| compound | symmetry | theory | result | observed |
|---|---|---|---|---|
| NiGdP | P63/mmc | r2SCAN | mass density 7.94 g/cm^3; cohesive energy 5.31 eV per atom; density of states at the Fermi level 0.37 per eV per atom | - |
| LiHSO4 | P1 | r2SCAN+rVV10 | mass density 2.01 g/cm^3; decomposition energy (negative if stable) 30 meV per atom; cohesive energy 4.27 eV per atom | LiHSO4 (P21/c): density = 2.123 g/cm³ (286 K) |
| SrIn4 | I4/mmm | r2SCAN | mass density 6.212 g/cm^3; mean distance to the closest neighbouring atom 3.043 Å; lattice constant a 4.910 Å; c 12.13 Å; avg. 1NN shell distance (In site) 2.934 Å | - |
| Li5GeN3 | C2/m | r2SCAN+rVV10 | mass density 3.04 g/cm^3; decomposition energy (negative if stable) 7 meV per atom; cohesive energy 3.60 eV per atom | Li5GeN3 (cubic, Ia-3): density = 2.98 g/cm³ (X-ray) |